We ran r2SCAN+U on triclinic Ac4Co3FeO12 (#2) and found that its electron density of states mass is 0.79 m_e, its effective density of conduction states at 300 K is 1.8e+19 per cm³, its distance to the next conduction band of its spin is 0.59 eV, its distance to the conduction bottom of the other spin is 0.99 eV, its hole mass is 0.51 m_e and its hole density of states mass is 0.94 m_e.
We ran r²SCAN on Li3CuNb4O12 (P1) and found that its electron density of states mass is 5.4 m_e, its effective density of conduction states at 300 K is 3.2e+20 per cm³, its distance to the next conduction band is 0.01 eV, its hole mass is 9.0 m_e, its hole density of states mass is 16 m_e and its effective density of valence states at 300 K is 1.7e+21 per cm³.
When monoclinic ordered Mg0.5Cd0.5S (#12) is calculated with r²SCAN, the electron density of states mass is 0.40 m_e, the effective density of conduction states at 300 K is 6.3e+18 per cm³, the distance to the next conduction band is 0.07 eV, the hole mass is 1.2 m_e, the hole density of states mass is 4.4 m_e and the effective density of valence states at 300 K is 2.4e+20 per cm³.
We ran r2SCAN+rVV10 on rhombohedral LiCdTeI (#160) and found that its electron density of states mass is 0.18 m_e, its effective density of conduction states at 300 K is 1.9e+18 per cm³, its distance to the next conduction band is 2.02 eV, its hole mass is 0.65 m_e, its hole density of states mass is 1.8 m_e and its effective density of valence states at 300 K is 6.1e+19 per cm³.
When monoclinic CoV2O6 (cobalt metavanadate) (#15) is calculated with r2SCAN+U, the electron density of states mass is 6.3 m_e, the effective density of conduction states at 300 K is 4e+20 per cm³, the distance to the next conduction band of its spin is 0.00 eV, the distance to the conduction bottom of the other spin is 0.03 eV, the hole mass is 9.2 m_e and the hole density of states mass is 8.4 m_e.
We ran r2SCAN+rVV10 on C10H11Cl2NO2 (Pc) and found that its electron density of states mass is 9.5 m_e, its effective density of conduction states at 300 K is 7.3e+20 per cm³, its distance to the next conduction band is 0.00 eV, its hole mass is 2.5 m_e, its hole density of states mass is 2.7 m_e and its effective density of valence states at 300 K is 1.1e+20 per cm³.
We ran r²SCAN on α-Na2PtO3 and found that its electron density of states mass is 3.0 m_e, its effective density of conduction states at 300 K is 1.3e+20 per cm³, its distance to the next conduction band is 0.11 eV, its hole mass is 2.2 m_e, its hole density of states mass is 5.3 m_e and its effective density of valence states at 300 K is 3.1e+20 per cm³.
When C24H28N2O6 (P-1) is calculated with r2SCAN+rVV10, the electron density of states mass is 10 m_e, the effective density of conduction states at 300 K is 8e+20 per cm³, the distance to the next conduction band is 0.12 eV, the hole mass is 24 m_e, the hole density of states mass is 9.6 m_e and the effective density of valence states at 300 K is 7.5e+20 per cm³.
We ran r²SCAN on tetragonal MgHfMoO6 (#102) and found that its electron density of states mass is 6.0 m_e, its effective density of conduction states at 300 K is 3.7e+20 per cm³, its distance to the next conduction band is 0.04 eV, its hole mass is 2.1 m_e, its hole density of states mass is 2.2 m_e and its effective density of valence states at 300 K is 7.9e+19 per cm³.
We ran r2SCAN+rVV10 on monoclinic YAuSnTe3 (#11) and found that its electron density of states mass is 1.8 m_e, its effective density of conduction states at 300 K is 6e+19 per cm³, its distance to the next conduction band is 0.00 eV, its hole mass is 0.40 m_e, its hole density of states mass is 1.3 m_e and its effective density of valence states at 300 K is 3.9e+19 per cm³.
When monoclinic TlCr4VS8 (#8) is calculated with r²SCAN, the electron density of states mass is 12 m_e, the effective density of conduction states at 300 K is 1e+21 per cm³, the distance to the next conduction band of its spin is 0.29 eV, the hole mass is 4.6 m_e, the hole density of states mass is 6.8 m_e and the effective density of valence states at 300 K is 4.4e+20 per cm³.
When C5H12MnN2O9 (P-1) is calculated with r2SCAN+U+rVV10, the electron density of states mass is 4.1 m_e, the effective density of conduction states at 300 K is 2.1e+20 per cm³, the distance to the next conduction band of its spin is 0.17 eV, the distance to the conduction bottom of the other spin is 0.05 eV, the hole mass is 24 m_e and the hole density of states mass is 14 m_e.
When orthorhombic K3Al2(AsO4)3 (#33) is calculated with r²SCAN, the electron density of states mass is 0.54 m_e, the effective density of conduction states at 300 K is 1e+19 per cm³, the distance to the next conduction band is 0.29 eV, the hole density of states mass is 18 m_e, the effective density of valence states at 300 K is 1.9e+21 per cm³ and the distance to the next valence band is 0.00 eV.
We ran r2SCAN+rVV10 on triclinic C18H12N6 (#2) and found that its electron density of states mass is 5.0 m_e, its effective density of conduction states at 300 K is 2.8e+20 per cm³, its distance to the next conduction band is 0.03 eV, its hole mass is 16 m_e, its hole density of states mass is 11 m_e and its effective density of valence states at 300 K is 8.8e+20 per cm³.
We ran r2SCAN+U on monoclinic Ni17O4(AsO6)2(AsO4)4 (#10) and found that its electron density of states mass is 0.41 m_e, its effective density of conduction states at 300 K is 6.5e+18 per cm³, its distance to the next conduction band of its spin is 0.16 eV, its hole mass is 11 m_e, its hole density of states mass is 6.1 m_e and its effective density of valence states at 300 K is 3.7e+20 per cm³.
When triclinic Mg9Fe3Al8Si12O48 (#1) is calculated with r2SCAN+U, the electron density of states mass is 20 m_e, the effective density of conduction states at 300 K is 2.3e+21 per cm³, the distance to the next conduction band of its spin is 0.01 eV, the distance to the conduction bottom of the other spin is 0.04 eV, the hole density of states mass is 18 m_e and the effective density of valence states at 300 K is 1.9e+21 per cm³.